| crystal | space group | case | method | remark | result | experiment |
|---|---|---|---|---|---|---|
| D88 Zr5Si3 | - | - | DFT (PBE) | - | unit-cell edge length a 8.000 Å; c lattice constant 5.577 Å | a = 7.885, c = 5.558 Å (Mn5Si3 type) |
| Ca2Zn3Ga4Sn | P-4m2 | - | r2SCAN meta-GGA | - | calcium electric field gradient (Vzz) 1.14 ×10²¹ V/m²; asymmetry parameter of the electric field gradient at Ca 0.46; modulus of the calcium nuclear quadrupole coupling e²Qq/h 1.13 MHz; highest nuclear quadrupole resonance frequency of calcium 0.236 MHz; tin electric field gradient (Vzz) -7.35 ×10²¹ V/m²; asymmetry parameter of the electric field gradient at Sn 0.00 | - |
| F-43m AlP(100) on I-42d ZnGeP2(100), fit 3 | - | - | r2SCAN+rVV10 with dielectric-dependent hybrid r2SCAN band edges | not checked against measurements | Ev(AlP) - Ev(ZnGeP2) -0.81 eV; Ec(AlP) - Ec(ZnGeP2) -0.14 eV | - |
| BaGe2O2N2 | Pbcn, #60 | - | r2SCAN meta-GGA | - | nitrogen electric field gradient (Vzz) -5.82 ×10²¹ V/m²; asymmetry parameter of the electric field gradient at N 0.07; modulus of the nitrogen nuclear quadrupole coupling e²Qq/h 2.88 MHz; highest nuclear quadrupole resonance frequency of nitrogen 2.21 MHz | - |
| Y2CrGaC | P4/mmm, #123 | - | r2SCAN meta-GGA | - | gallium electric field gradient (Vzz) -3.17 ×10²¹ V/m²; asymmetry parameter of the electric field gradient at Ga 0.00; modulus of the gallium nuclear quadrupole coupling e²Qq/h 13.1 MHz; highest nuclear quadrupole resonance frequency of gallium 6.56 MHz; carbon electric field gradient (Vzz) -2.60 ×10²¹ V/m²; asymmetry parameter of the electric field gradient at C 0.00 | - |
| WPd3 | I4/mmm, #139 | - | r2SCAN meta-GGA | without LO-TO splitting | maximum zone-center phonon frequency (no LO-TO splitting) 227 cm⁻¹ | - |
| La2YMg3 | P4/mmm, #123 | - | r2SCAN meta-GGA | - | lanthanum electric field gradient (Vzz) -3.05 ×10²¹ V/m²; asymmetry parameter of the electric field gradient at La 0.00; modulus of the lanthanum nuclear quadrupole coupling e²Qq/h 15.2 MHz; highest nuclear quadrupole resonance frequency of lanthanum 3.26 MHz; yttrium electric field gradient (Vzz) 1.34 ×10²¹ V/m²; asymmetry parameter of the electric field gradient at Y 0.00 | - |
| bromoform (CHBr3) | P63, #173 | at 2 GPa | rVV10 | doubtful | hole effective mass mh* harmonically averaged over directions 0.975 m0 | - |
| Mn3V2O8 | I-4 | - | r2SCAN+U | - | per-atom electron population of the occupied Mn(3d) states 5.1; occupied Mn 3d band center relative to the valence band maximum -2.70 eV; per-atom electron population of the occupied V(3d) states 2.9; occupied V 3d band center relative to the valence band maximum -4.70 eV; per-atom electron population of the occupied O(2p) states 5.0; occupied O 2p band center relative to the valence band maximum -3.95 eV | - |
| Cu2ZrTeSeS | C2/m, #12 | - | r2SCAN meta-GGA | - | stiffness coefficient c46 1.6 GPa | - |
| TiPd5Ag2 | I4/mmm, #139 | - | r2SCAN meta-GGA | - | compression modulus 160 GPa | - |
| Fe2Pt2Cu3 | C2/m, #12 | - | r2SCAN meta-GGA | - | logarithmic volume derivative of the magnetic moment 0.32; bulk modulus under hydrostatic loading 185 GPa | - |
| TaCo3B2 | Imma, #74 | - | r2SCAN meta-GGA | - | net magnetic moment μ 0.00 Bohr magnetons per atom | - |
| GeS2 | I-42d, #122 | - | HSE06 hybrid DFT | - | calculated bandgap 3.77 eV | GeS2 (phase not stated): band gap 3.4 eV |
| C54 TiSi2 | - | vanadium substituting for Ti, site fraction 1/12 | r2SCAN meta-GGA | - | near-Fermi-level density of states (DOS, window half-width ≈ 0.4 eV) 0.332 states/eV per atom | - |
| Ba2SrMnS6 | Fm-3m | - | HSE06 hybrid DFT | - | calculated bandgap 0.00 eV | - |